PBEsol+DMFT at 600 K with a fixed double counting predicts that Mn5Al2B2 in Cmce has a magnetic-ion contribution to the states at the poorer edge of the DMFT gap (0 if there is no gap or a wide band sets it) of 0.00 % and a mean long-time local moment on manganese in dynamical mean-field theory of 1.53 μB.
DFT-r2SCAN predicts that HfCu2Zn10 in Fmmm has a magnitude of the Cu quadrupole coupling constant of 8.10 MHz and a position of the highest-frequency peak in the copper NQR spectrum of 4.58 MHz.